- CdGa2GeSb4 (space group I-4, #82): HSE06 theoretical band gap 0.0 eV
- gamma′-Co4N, uniaxial strain ε = -2% along [001]: HSE06 theoretical band gap 0.0 eV